Simulation summary

- silicon-doped BP with a dopant concentration of 10^16.7 cm⁻³, annealed at 600 °C after growth at 825 °C, an anion share of 0 and a hydrogen partial pressure of 10^0 bar: r2SCAN (remark: an upper limit) log10 of the compensating charge per cm³ 12
- tetragonal MgAu2O4 in I4_1, tetragonal, no spin: r²SCAN energy of formation -0.97 eV/atom
- rock-salt PbS: HSE06@PBE theoretical band gap 0.66 eV; vs measured: band gap 0.42 eV (NaCl type)
- tetragonal Zr2Ga in I4/mcm, tetragonal: r²SCAN resistivity times mean free path, ρλ (along c) 9.009 10⁻¹⁶ Ω m²
- CdCl2-type CdBr2 in R-3m, rhombohedral, +2.4% biaxial strain in the (0001) plane: LDA theoretical smallest direct gap 2.320 eV; vs measured: unstrained CdBr2 (R-3m): band gap 4.47 eV
- RuPo2 in P21/m: r2SCAN+rVV10 bulk modulus 49 GPa
- ScZr3In2N2 in P3m1: r²SCAN volume 17.4 Å³/atom
- hexagonal MgMn3Co3P4 in P-6m2, hexagonal: PBE energy of formation -0.63 eV/atom